Simulation summary

GGA-PBEsol predicts that GaAl5NAs5 (space group P3m1) has a frequency of the lowest Γ-point optical mode (negative values denote imaginary frequencies) of 40.54 cm-1.